Calculations on copper dissolved at low concentration in Fe5Co4 (I4/mmm) with DFT (r2SCAN) yield a Cu solution enthalpy of 0.67 eV, a ΔH_sol(Cu) at saturation of 0.67 eV, a Cu-induced volume change per dopant atom of -1.3 Å³ and a ΔH_sol(saturation) − ΔH_sol(elemental reference) of 0.00 eV.